Calculated properties

[r²SCAN] pekovite (SrSi2B2O8): specific heat c at room temperature = 0.637 kJ/(kg K)